Calculated properties

DFT (r2SCAN) predicts that Rh5Sn3 [Pbam, no. 55] has an imaginary part of the dielectric constant due to interband transitions at 3 eV of 11 and an imaginary part of the dielectric constant due to interband transitions at 5 eV of 8.4. r2SCAN with HSE06 band edges gives the crystalline Re3Ta/a-Al2O3 interface, with 4.5 O/nm² at the interface (remark: a learned potential made the glass; doubtful) a ΦBp of 3.634 eV. DFT (r2SCAN) gives BaPdAuGe2 [P4/nmm, no. 129] an absorption cross section per unit volume of a small sphere in water from 400 to 700 nm of 28 μm²/μm³ and an absorption cross section per unit volume of a small sphere in water from 700 to 1350 nm of 6.0 μm²/μm³. DFT (r2SCAN) predicts that ScAgInSn [Pmmm] has a real relative permittivity (n² − k²) at 633 nm of -11 and an imaginary part of the dielectric function at 633 nm of 27. r2SCAN+rVV10 gives BaLaPt [P-3m1, no. 164] a barium 5p occupation number per atom of 5.9, a band center ε_5p − EF of occupied Ba states of -14.51 eV, a lanthanum 5d occupation number per atom of 2.3, a band center ε_5d − EF of occupied La states of -2.33 eV, a lanthanum 4f occupation number per atom of 0.2 and a band center ε_4f − EF of occupied La states of -3.04 eV. DFT (r2SCAN) gives Cu3Au4Ga [Pmma, no. 51] an intensity reflection coefficient at 450 nm of 52 %, an intensity reflection coefficient at 550 nm of 63 %, an intensity reflection coefficient at 633 nm of 77 % and an intensity reflection coefficient at 650 nm of 80 %. r2SCAN+rVV10 predicts that yttrium orthovanadate (100) (zircon structure) with a gold(001) overlayer (remark: this method failed a lab check: a work of adhesion's change between two substrates) has a work of separation of 0.61 J/m^2, an effective work of adhesion min(W_sep, 2γ_metal) of 0.61 J/m^2 and an equilibrium wetting angle θeq of 124 degrees. DD-r2SCANH gives LiF a computed band gap Eg of 15.9 eV. Measurements on LiF (Fm-3m) find a band gap of 14.2 eV. DFT (r2SCAN) predicts that NiIrCu14 [Amm2, no. 38] has a total magnetic moment per atom of 0.0 μB per atom. DFT (r2SCAN) predicts that a-Co67B33 (at.%) (remark: a learned potential made the glass) has a harmonic phonon specific heat at 500 K of 0.534 J g⁻¹ K⁻¹ and a harmonic phonon specific heat at 600 K of 0.547 J g⁻¹ K⁻¹. r2SCAN+rVV10 with HSE06 band edges gives the Pm-3m Ti3AlN(110)/P4mm lead titanate (100) contact (remark: this method failed a lab check: a barrier's change between two metals on one substrate) a ΦBn of 0.29 eV and a ΦBp of 2.57 eV. DFT (r2SCAN) gives CaNi2Zn10 [Fmmm, no. 69] a Ni quadrupolar coupling constant CQ (absolute value) of 9.90 MHz and a highest Ni NQR frequency of 5.00 MHz. r2SCAN+rVV10 gives AgCrP2Se6 [C2] an average electron effective mass of 2.30 m_0. hybrid DFT (HSE06) gives Ba3Ge2B6O16 [P-1, no. 2] a computed band gap Eg of 6.3 eV. r2SCAN+SOC predicts that Na3GeSe3 [P21/c, no. 14] has a valence-band spin splitting of 0.00 meV, a coefficient α of the SOC-induced valence-band spin splitting of 0.00 eV Å, a conduction band spin-splitting energy of 0.00 meV and a CB spin-splitting coefficient α of 0.00 eV Å. r2SCAN+rVV10 gives Tl(0001) on Ti5Si3(10−10) (Mn5Si3 structure) a work of separation of 1.42 J/m^2, an effective work of adhesion min(W_sep, 2γ_metal) of 0.94 J/m^2, an equilibrium wetting angle θeq of 0 degrees and an interfacial distance of 2.31 Å.